Simulation summary

ScAlSe3 (Ama2) was studied in r2SCAN+SOC, where its undoped Seebeck coefficient with scattering by density of states (900 K) equals 740 μV/K.
BaAuScSe3 (P21/m) was studied in r2SCAN+SOC (remark: The undoped crystal's own electrons and holes change the coefficient by 10 μV/K or more up to 10¹⁹ per cm³ at 600 K and up to 10²⁰ at 900 K, and the second set's often at heavier doping and lower temperature too. Those values, of which some even have their sign reversed, hang on the gap, and on giving electrons and holes the same relaxation time. r2SCAN usually makes a gap too narrow. HSE06 gives these bands a gap of 0.87 eV), where its undoped Seebeck coefficient with scattering by density of states (300 K) equals -33 μV/K, its undoped Seebeck coefficient with scattering by density of states (600 K) equals -88 μV/K and its undoped Seebeck coefficient with scattering by density of states (900 K) equals -119 μV/K.
Within r2SCAN+SOC, RuP3 (P-1, #2) (remark: The undoped crystal's own electrons and holes change the coefficient by 10 μV/K or more up to 10¹⁸ per cm³ at 900 K, and the second set's often at heavier doping and lower temperature too. Those values hang on the gap, and on giving electrons and holes the same relaxation time. r2SCAN usually makes a gap too narrow. HSE06 gives these bands a gap of 1.91 eV) is found to have a undoped Seebeck coefficient with scattering by density of states (600 K) of -699 μV/K and a undoped Seebeck coefficient with scattering by density of states (900 K) of -473 μV/K.
Within r2SCAN+SOC, rhombohedral bismuth (remark: The undoped crystal's own electrons and holes change the coefficient by 10 μV/K or more up to 10¹⁹ per cm³ at 300 K, up to 10²⁰ at 600 K and up to 10²⁰ at 900 K, and the second set's often at heavier doping and lower temperature too. Those values, of which some even have their sign reversed, hang on the overlap, and on giving electrons and holes the same relaxation time. r2SCAN can close a real gap. HSE06 gives these bands no gap) is found to have a undoped Seebeck coefficient with scattering by density of states (300 K) of -79 μV/K, a undoped Seebeck coefficient with scattering by density of states (600 K) of -60 μV/K and a undoped Seebeck coefficient with scattering by density of states (900 K) of -44 μV/K.
Within r2SCAN+SOC, NiN2Se2 (C2/m, #12) (remark: The undoped crystal's own electrons and holes change the coefficient by 10 μV/K or more up to 10²⁰ per cm³ at 300 K, up to 10²⁰ at 600 K and up to 10²⁰ at 900 K, and the second set's often at heavier doping and lower temperature too. Those values, of which some even have their sign reversed, hang on the gap, and on giving electrons and holes the same relaxation time. r2SCAN usually makes a gap too narrow. HSE06 gives these bands a gap of 0.30 eV) is found to have a undoped Seebeck coefficient with scattering by density of states (300 K) of 127 μV/K, a undoped Seebeck coefficient with scattering by density of states (600 K) of 88 μV/K and a undoped Seebeck coefficient with scattering by density of states (900 K) of 59 μV/K.
Within HSE06+SOC, Pt4SrP6 (C2/c, #15) is found to have a undoped Seebeck coefficient with scattering by density of states (600 K) of -617 μV/K and a undoped Seebeck coefficient with scattering by density of states (900 K) of -424 μV/K.
chromium dinitride (P-6m2, #187) was studied in HSE06+SOC, where its undoped Seebeck coefficient with scattering by density of states (300 K) equals 585 μV/K, its undoped Seebeck coefficient with scattering by density of states (600 K) equals 300 μV/K and its undoped Seebeck coefficient with scattering by density of states (900 K) equals 204 μV/K.
Within HSE06+SOC, Ir4LaB4 (P42/n, #86) is found to have a undoped Seebeck coefficient with scattering by density of states (300 K) of 1 μV/K, a undoped Seebeck coefficient with scattering by density of states (600 K) of 9 μV/K and a undoped Seebeck coefficient with scattering by density of states (900 K) of 9 μV/K.
Within r2SCAN+SOC, CdAg2SiSe2S2 (Fmm2, #42) (remark: The undoped crystal's own electrons and holes change the coefficient by 10 μV/K or more up to 10¹⁸ per cm³ at 900 K, and the second set's often at heavier doping and lower temperature too. Those values hang on the gap, and on giving electrons and holes the same relaxation time. r2SCAN usually makes a gap too narrow. HSE06 gives these bands a gap of 1.54 eV) is found to have a undoped Seebeck coefficient with scattering by density of states (600 K) of -787 μV/K and a undoped Seebeck coefficient with scattering by density of states (900 K) of -521 μV/K.
HgTl2GeTe4 (I-42m, #121) was studied in r2SCAN+SOC (remark: The undoped crystal's own electrons and holes change the coefficient by 10 μV/K or more up to 10¹⁹ per cm³ at 300 K, up to 10²⁰ at 600 K and up to 10²⁰ at 900 K, and the second set's often at heavier doping and lower temperature too. Those values, of which some even have their sign reversed, hang on the gap, and on giving electrons and holes the same relaxation time. r2SCAN usually makes a gap too narrow. HSE06 gives these bands a gap of 0.32 eV), where its undoped Seebeck coefficient with scattering by density of states (300 K) equals -212 μV/K, its undoped Seebeck coefficient with scattering by density of states (600 K) equals -143 μV/K and its undoped Seebeck coefficient with scattering by density of states (900 K) equals -112 μV/K.
Within HSE06+SOC, SrPdPt2O6 (Cmmm) is found to have a undoped Seebeck coefficient with scattering by density of states (900 K) of -648 μV/K.
Within r2SCAN+SOC, TiZrBa2N4 (P4mm, #99) (remark: The undoped crystal's own electrons and holes change the coefficient by 10 μV/K or more up to 10¹⁸ per cm³ at 900 K, and the second set's often at heavier doping and lower temperature too. Those values hang on the gap, and on giving electrons and holes the same relaxation time. r2SCAN usually makes a gap too narrow. HSE06 gives these bands a gap of 1.86 eV) is found to have a undoped Seebeck coefficient with scattering by density of states (600 K) of -862 μV/K and a undoped Seebeck coefficient with scattering by density of states (900 K) of -631 μV/K.
CuYSrTe3 (Cmcm, #63) was studied in HSE06+SOC, where its undoped Seebeck coefficient with scattering by density of states (600 K) equals 103 μV/K.
InLaTe2 (Amm2, #38) was studied in r2SCAN+SOC (remark: The undoped crystal's own electrons and holes change the coefficient by 10 μV/K or more up to 10¹⁹ per cm³ at 600 K and up to 10²⁰ at 900 K, and the second set's often at heavier doping and lower temperature too. Those values, of which some even have their sign reversed, hang on the gap, and on giving electrons and holes the same relaxation time. r2SCAN usually makes a gap too narrow. HSE06 gives these bands a gap of 0.41 eV), where its undoped Seebeck coefficient with scattering by density of states (300 K) equals -191 μV/K, its undoped Seebeck coefficient with scattering by density of states (600 K) equals -53 μV/K and its undoped Seebeck coefficient with scattering by density of states (900 K) equals 9 μV/K.
molybdenum diphosphide (Cmc21, #36) was studied in r2SCAN+SOC (remark: The undoped crystal's own electrons and holes change the coefficient by 10 μV/K or more up to 10²¹ per cm³ at 300 K, up to 10²¹ at 600 K and up to 10²¹ at 900 K, and the second set's often at heavier doping and lower temperature too. Those values, of which some even have their sign reversed, hang on the overlap, and on giving electrons and holes the same relaxation time. r2SCAN can close a real gap. HSE06 gives these bands no gap), where its undoped Seebeck coefficient with scattering by density of states (300 K) equals 1 μV/K, its undoped Seebeck coefficient with scattering by density of states (600 K) equals -21 μV/K and its undoped Seebeck coefficient with scattering by density of states (900 K) equals -41 μV/K.
Within r2SCAN+SOC, Sn3Bi2Se6 (R-3m, #166) (remark: The undoped crystal's own electrons and holes change the coefficient by 10 μV/K or more up to 10¹⁹ per cm³ at 300 K, up to 10²⁰ at 600 K and up to 10²⁰ at 900 K, and the second set's often at heavier doping and lower temperature too. Those values hang on the overlap, and on giving electrons and holes the same relaxation time. r2SCAN can close a real gap. HSE06 gives these bands a gap of 0.06 eV) is found to have a undoped Seebeck coefficient with scattering by density of states (300 K) of 24 μV/K, a undoped Seebeck coefficient with scattering by density of states (600 K) of -31 μV/K and a undoped Seebeck coefficient with scattering by density of states (900 K) of -51 μV/K.
Within HSE06+SOC, SnMgAg2Te4 (I-42m, #121) is found to have a undoped Seebeck coefficient with scattering by density of states (600 K) of -525 μV/K and a undoped Seebeck coefficient with scattering by density of states (900 K) of -340 μV/K.
CdBiS2Br (C2/m, #12) was studied in r2SCAN+SOC, where its undoped Seebeck coefficient with scattering by density of states (900 K) equals -566 μV/K.
InSiS3 (C2/m, #12) was studied in r2SCAN+SOC, where its undoped Seebeck coefficient with scattering by density of states (900 K) equals -964 μV/K.
Within HSE06+SOC, AgYSrS3 (C2/m, #12) is found to have a undoped Seebeck coefficient with scattering by density of states (900 K) of -688 μV/K.
matlockite-type bismuth oxide iodide was studied in r2SCAN+SOC, where its undoped Seebeck coefficient with scattering by density of states (900 K) equals -837 μV/K.
Within r2SCAN+SOC, ordered CdTe0.75Se0.25 (R3m, #160) (remark: The undoped crystal's own electrons and holes change the coefficient by 10 μV/K or more up to 10¹⁹ per cm³ at 900 K, and the second set's often at heavier doping and lower temperature too. Those values hang on the gap, and on giving electrons and holes the same relaxation time. r2SCAN usually makes a gap too narrow. HSE06 gives these bands a gap of 0.91 eV) is found to have a undoped Seebeck coefficient with scattering by density of states (300 K) of -930 μV/K, a undoped Seebeck coefficient with scattering by density of states (600 K) of -484 μV/K and a undoped Seebeck coefficient with scattering by density of states (900 K) of -328 μV/K.
Within HSE06+SOC, AlTlSe2 (I4/mcm, #140) is found to have a undoped Seebeck coefficient with scattering by density of states (600 K) of -602 μV/K and a undoped Seebeck coefficient with scattering by density of states (900 K) of -414 μV/K.
BeCd3Te4 (I-42m, #121) was studied in HSE06+SOC, where its undoped Seebeck coefficient with scattering by density of states (900 K) equals -992 μV/K.
Within r2SCAN+SOC, BaCa2As2 (P-3m1) is found to have a undoped Seebeck coefficient with scattering by density of states (900 K) of -973 μV/K.
Sn2CaS3 (I4/mmm, #139) was studied in r2SCAN+SOC (remark: The undoped crystal's own electrons and holes change the coefficient by 10 μV/K or more up to 10¹⁹ per cm³ at 600 K and up to 10¹⁹ at 900 K, and the second set's often at heavier doping and lower temperature too. Those values hang on the gap, and on giving electrons and holes the same relaxation time. r2SCAN usually makes a gap too narrow. HSE06 gives these bands a gap of 0.47 eV), where its undoped Seebeck coefficient with scattering by density of states (300 K) equals 438 μV/K, its undoped Seebeck coefficient with scattering by density of states (600 K) equals 207 μV/K and its undoped Seebeck coefficient with scattering by density of states (900 K) equals 130 μV/K.
Within r2SCAN+SOC, Zn4NaAs3 (R-3m, #166) (remark: The undoped crystal's own electrons and holes change the coefficient by 10 μV/K or more up to 10¹⁹ per cm³ at 600 K and up to 10²⁰ at 900 K, and the second set's often at heavier doping and lower temperature too. Those values, of which some even have their sign reversed, hang on the gap, and on giving electrons and holes the same relaxation time. r2SCAN usually makes a gap too narrow. HSE06 gives these bands a gap of 0.66 eV) is found to have a undoped Seebeck coefficient with scattering by density of states (300 K) of 354 μV/K, a undoped Seebeck coefficient with scattering by density of states (600 K) of 68 μV/K and a undoped Seebeck coefficient with scattering by density of states (900 K) of -23 μV/K.
hexagonal sodium phosphide was studied in HSE06+SOC, where its undoped Seebeck coefficient with scattering by density of states (600 K) equals -852 μV/K and its undoped Seebeck coefficient with scattering by density of states (900 K) equals -544 μV/K.
ζ-vanadium(V) oxide (C2/m, #12) was studied in r2SCAN+SOC (remark: The holes are so heavy that they may hop rather than move in bands, which the calculation assumes), where its undoped Seebeck coefficient with scattering by density of states (900 K) equals -837 μV/K.
Within r2SCAN+SOC, AlIn2As3 (I-4m2, #119) (remark: The undoped crystal's own electrons and holes change the coefficient by 10 μV/K or more up to 10¹⁸ per cm³ at 900 K, and the second set's often at heavier doping and lower temperature too. Those values hang on the gap, and on giving electrons and holes the same relaxation time. r2SCAN usually makes a gap too narrow. HSE06 gives these bands a gap of 1.03 eV) is found to have a undoped Seebeck coefficient with scattering by density of states (600 K) of -634 μV/K and a undoped Seebeck coefficient with scattering by density of states (900 K) of -413 μV/K.
Within r2SCAN+SOC, Bi2OSe2 (P4/nmm, #129) (remark: The undoped crystal's own electrons and holes change the coefficient by 10 μV/K or more up to 10¹⁹ per cm³ at 600 K and up to 10²⁰ at 900 K, and the second set's often at heavier doping and lower temperature too. Those values, of which some even have their sign reversed, hang on the gap, and on giving electrons and holes the same relaxation time. r2SCAN usually makes a gap too narrow. HSE06 gives these bands a gap of 0.48 eV) is found to have a undoped Seebeck coefficient with scattering by density of states (300 K) of -303 μV/K, a undoped Seebeck coefficient with scattering by density of states (600 K) of -179 μV/K and a undoped Seebeck coefficient with scattering by density of states (900 K) of -143 μV/K.
rubidium hexaiodostannate (Fm-3m, #225) was studied in HSE06+SOC, where its undoped Seebeck coefficient with scattering by density of states (300 K) equals -928 μV/K, its undoped Seebeck coefficient with scattering by density of states (600 K) equals -486 μV/K and its undoped Seebeck coefficient with scattering by density of states (900 K) equals -333 μV/K.